First-principles data

r2SCAN predicts that a (100)-oriented surface of orthorhombic Eu2BiS4 [Pnma, no. 62] (Eu-terminated, with S (out of BiS), S and BiS beneath and, on the other side, S-terminated, with Bi (out of BiS) and S beneath) has a mean surface energy γ of 0.69 J m-2 and an average isotropic surface stress (positive = tensile) of 0.5 N/m. r2SCAN gives a (021)-oriented surface of orthorhombic Ti4GaC2 [Cmcm, no. 63] (Ga-terminated, with Ti beneath and, on the other side, Ga-terminated, with Ti and Ti beneath) a mean surface energy γ of 2.65 J m-2 and an average isotropic surface stress (positive = tensile) of 1.8 N/m. r2SCAN predicts that a (11-1)-oriented surface of monoclinic Zn2Si2As3P [C2, no. 5] (ZnSiAsP-terminated, with ZnAs beneath and, on the other side, SiAs-terminated, with ZnAs beneath) has a mean surface energy γ of 0.81 J m-2, an offset of the empty surface band minimum below the bulk CBM of 0.71 eV and an average isotropic surface stress (positive = tensile) of 0.8 N/m. r2SCAN predicts that a (011)-oriented surface of orthorhombic Ho6Ni2Sn [Immm, no. 71] (Sn-terminated, with Ho beneath and, on the other side, Ho-terminated, with Ni beneath) has a mean surface energy γ of 1.19 J m-2 and an average isotropic surface stress (positive = tensile) of 1.1 N/m. r2SCAN predicts that the (010) surface of Ca2Cu5Al5 [Pmmm] (ending in half a plane of Al over CaCu2Al and, on the other side, ending in half a plane of Al over CaCu3) has a mean surface energy γ of 1.38 J m-2 and an average isotropic surface stress (positive = tensile) of 0.5 N/m. r2SCAN predicts that the (10-11) surface of TmMn2 [P63/mmc] (ending in half a plane of Mn over Tm and, on the other side, ending in half a plane of Mn over Mn and TmMn) has a mean surface energy γ of 1.60 J m-2 and an average isotropic surface stress (positive = tensile) of 0.9 N/m. r2SCAN gives a (100)-oriented surface of tetragonal WBe12 [I4/mmm, no. 139] (Be-terminated, with Be and 4 Be beneath and, on the other side, WBe4-terminated, with Be beneath) a mean surface energy γ of 2.47 J m-2 and an average isotropic surface stress (positive = tensile) of 1.5 N/m. r2SCAN gives a (101)-oriented surface of tetragonal HfRh4Zn2Ga [P4/mmm, no. 123] (terminated by a half-occupied layer of Zn, with Rh beneath) a mean surface energy γ of 2.31 J m-2 and an average isotropic surface stress (positive = tensile) of 1.7 N/m. r2SCAN gives a (100)-oriented surface of orthorhombic NbWMo2B4 [Amm2, no. 38] (NbB-terminated, with MoB beneath and, on the other side, MoB-terminated, with WB beneath) a mean surface energy γ of 3.45 J m-2 and an average isotropic surface stress (positive = tensile) of 4.0 N/m. r2SCAN predicts that a (001)-oriented surface of orthorhombic Ca4N2S [Cmcm, no. 63] (Ca-terminated, with N beneath and, on the other side, CaS-terminated, with Ca beneath) has a mean surface energy γ of 0.84 J m-2, an offset of the empty surface band minimum below the bulk CBM of 0.56 eV and an average isotropic surface stress (positive = tensile) of 0.1 N/m. r2SCAN+rVV10 predicts that a (0001)-oriented surface of rhombohedral CrSn3Se6 [R3, no. 146] (Sn-terminated, with 3 Se beneath) has a mean surface energy γ of 0.26 J m-2 and an average isotropic surface stress (positive = tensile) of 1.3 N/m. r2SCAN+rVV10 predicts that the (100) surface of Mg2Cd2Te3Se [C2] (ending in Mg (out of MgCd) over TeSe, MgCd and 2 Te and, on the other side, ending in Cd (out of MgCd) over 2 Te, MgCd and TeSe) has a mean surface energy γ of 0.57 J m-2, a filled surface-state level above Ev of 0.41 eV and an average isotropic surface stress (positive = tensile) of -0.3 N/m. r2SCAN predicts that a (010)-oriented surface of orthorhombic La4Au3Ge [Pmm2, no. 25] (La2AuGe-terminated, with La2Au2 beneath and, on the other side, La2Au2-terminated, with La2AuGe beneath) has a mean surface energy γ of 0.94 J m-2 and an average isotropic surface stress (positive = tensile) of 1.0 N/m. r2SCAN gives a (110)-oriented surface of cubic Y6Al2O [Fm-3m, no. 225] (Y2Al2O-terminated, with 4 Y beneath and, on the other side, terminated by 4 Y, with Y2Al2O beneath) a mean surface energy γ of 1.22 J m-2 and an average isotropic surface stress (positive = tensile) of 1.3 N/m. r2SCAN+rVV10 predicts that a (1-11)-oriented surface of triclinic BaAg2GeSeS3 [P1, no. 1] (terminated by 2 S, with BaAg2Ge beneath and, on the other side, SeS-terminated, with BaAg2Ge beneath) has a mean surface energy γ of 0.52 J m-2 and an average isotropic surface stress (positive = tensile) of 1.3 N/m. r2SCAN gives a (101)-oriented surface of tetragonal Cr5B3 [I4/mcm, no. 140] (B-terminated, with Cr, B and Cr beneath and, on the other side, Cr-terminated, with B and Cr beneath) a mean surface energy γ of 3.80 J m-2 and an average isotropic surface stress (positive = tensile) of 2.7 N/m. r2SCAN gives a (011)-oriented surface of orthorhombic CaNiPt [Imma, no. 74] (Pt-terminated, with Ca beneath and, on the other side, Ca-terminated, with Ni2Pt beneath) a mean surface energy γ of 1.42 J m-2 and an average isotropic surface stress (positive = tensile) of 2.9 N/m. r2SCAN+U gives a (001)-oriented surface of tetragonal Ca6MoO8 [I4/mmm, no. 139] (O-terminated, with Ca4O2 beneath and, on the other side, Ca2MoO4-terminated, with O beneath) a mean surface energy γ of 0.81 J m-2, a filled surface-state level above Ev of 0.22 eV and an average isotropic surface stress (positive = tensile) of 1.4 N/m. r2SCAN predicts that a (210)-oriented surface of cubic Y3AlC [Pm-3m, no. 221] (Y2C-terminated, with YAl beneath and, on the other side, YAl-terminated, with Y2C beneath) has a mean surface energy γ of 1.51 J m-2 and an average isotropic surface stress (positive = tensile) of 0.9 N/m. r2SCAN gives a (001)-oriented surface of orthorhombic Ta5Si [Cmmm, no. 65] (terminated by 3 Ta, with Ta2Si beneath and, on the other side, Ta2Si-terminated, with 3 Ta beneath) a mean surface energy γ of 2.77 J m-2 and an average isotropic surface stress (positive = tensile) of 4.2 N/m. r2SCAN gives a (10-11)-oriented surface of rhombohedral AgAl3(BO3)4 [R32, no. 155] (O-terminated, with O and Al beneath and, on the other side, O-terminated, with O and B beneath) a mean surface energy γ of 0.69 J m-2 and an average isotropic surface stress (positive = tensile) of 2.6 N/m. r2SCAN+rVV10 predicts that a (10-11)-oriented surface of rhombohedral Sr8AuN4 [R-3m, no. 166] (terminated by 2 Sr, with AuN2 beneath and, on the other side, terminated by 2 Sr, with 2 N beneath) has a mean surface energy γ of 0.77 J m-2 and an average isotropic surface stress (positive = tensile) of 1.0 N/m. r2SCAN gives a (001)-oriented surface of antiferrodistortive SrTiO3 (SrO-terminated, with TiO2 beneath and, on the other side, TiO2-terminated, with SrO beneath) a mean surface energy γ of 1.25 J m-2, a filled surface-state level above Ev of 1.11 eV, an offset of the empty surface band minimum below the bulk CBM of 0.20 eV and an average isotropic surface stress (positive = tensile) of 1.8 N/m. r2SCAN+U predicts that a (10-11)-oriented surface of trigonal MgZnMnF6 [P-31c, no. 163] (F-terminated, with F and Zn beneath and, on the other side, F-terminated, with F and Mg beneath) has a mean surface energy γ of 0.81 J m-2, a filled surface-state level above Ev of 0.16 eV, an offset of the empty surface band minimum below the bulk CBM of 0.34 eV and an average isotropic surface stress (positive = tensile) of 0.6 N/m.